SrPbSIF (P4/nmm) / optB86b-vdW / magnetic moment per formula unit: 0.00 μB
LaMn2Ga2 (I4/mmm) / WC (remark: not the ground state) / net moment per formula unit: 6.52 μB
Mn4FeRu3Ni4Ga4 (P-43m) / r²SCAN (remark: another spin order may be lower) / magnetic moment: 16.45 μB per formula unit
MgCd2CoO4 (R3m) / r²SCAN (remark: not the ground state) / total magnetic moment: 3.02 μB/formula unit
MgYLuNi9 (R3m) / optB88-vdW (remark: doubtful; another spin order may be lower) / total spin moment: 1.37 μB per formula unit
C12H14CoN4O6 (P-1) / r²SCAN+rVV10 / total magnetic moment: 3.00 μB per formula unit
NaTl-type LiCd (Fd-3m) / r²SCAN / net magnetic moment: 0.00 μB per formula unit
ZrPdP (Pnma) / r²SCAN / net magnetic moment: 0.00 μB per formula unit
Rb4AgCd3F12 (Im-3m) / r²SCAN / total spin moment: 0.00 μB/formula unit
Th3Pt4Sb4 (I-42m) / r²SCAN+rVV10 / total magnetic moment per formula unit: 0.00 μ_B
Sr2RuNbO6 (C2/m) / PBEsol (remark: another spin order may be lower) / magnetic moment: 0.99 μB per formula unit
Sr2Co3Sb4 (P-4m2) / r²SCAN (remark: doubtful; another spin order may be lower) / total magnetic moment: 2.91 μB per formula unit
UCoSb2 (P4/nmm) / LDA (remark: not the ground state) / net moment per formula unit: 1.51 μB
MoGaO4 (I41md) / BEEF-vdW (remark: other calculations of this phase find no net moment) / total spin moment: 1.00 μB per formula unit
LuPdTe (F-43m) / r²SCAN+rVV10 / magnetic moment per formula unit: 0.00 μB
BaNiGe (Pnma) / PBE / total spin moment: 0.00 μB per formula unit
La12Ni6Pb (Im-3) / PBE / total magnetic moment: 0.00 μB/formula unit
MgCdAs4 (P2221) / r²SCAN / total magnetic moment per formula unit: 0.00 μB
Heusler Co2FeSi / r²SCAN / net magnetic moment: 5.98 μB per formula unit
YC (C2/m) / vdW-DF3-opt2 / total spin moment: 0.00 μB/formula unit
LaZrN2 (R-3m) / r²SCAN / magnetic moment per formula unit: 0.00 μB
FeTaO4 (F222) / rev-vdW-DF2 / magnetic moment: 0.00 μB/formula unit
Cu2NiZrO4 (P2/m) / HSE06 (remark: another spin order may be lower) / magnetic moment per formula unit: 2.0 μB
LiCu2Zn (Fm-3m) / PBEsol / net magnetic moment: 0.00 μB/formula unit
V3MnC2 (Pc) / r²SCAN / total magnetic moment per formula unit: 1.9 μB
NaGa(SO4)2 (C2/m) / r²SCAN / magnetic moment: 0.00 μB per formula unit
MnCoBi (Pnma) / PBEsol (remark: another spin order may be lower) / magnetic moment: 4.37 μB/formula unit
CaZn12 (I4/mmm) / r²SCAN / total spin moment: 0.00 μB per formula unit
Bi7O6S2F5 (Cm) / r²SCAN+rVV10 / magnetic moment per formula unit: 0.00 μB
Pt5Ni4Au (P4/mmm) / r²SCAN+rVV10 (remark: another spin order may be lower) / magnetic moment: 5.30 μB/formula unit
Mn4Sb2O9 (Pbcn) / r²SCAN+U / magnetic moment: 0.00 μB/formula unit
Cs2HgSnPo4 (C2) / r²SCAN+rVV10 / net magnetic moment: 0.00 μB per formula unit